First-principles data

1. Ga2SiS in I-42d, temperature: 600, carriers: holes, doping: 19: DFT (r2SCAN) AMSET hole mobility along the second-best axis at 600 K 22 cm2/V·s, fraction of hole scattering due to polar phonons in the pure crystal at 600 K 87 %, polar optical phonon scattering rate of holes in the pure crystal at 600 K 87.8 per ps, hole mobility at p = 10¹⁹ cm⁻³ and 600 K (AMSET) 17 cm2/V·s, AMSET electrical conductivity at 600 K for a hole concentration of 10¹⁹ cm⁻³ 28 S/cm, p-type PF_max (AMSET, best axis, 600 K) 55.2 μW/(cm K²)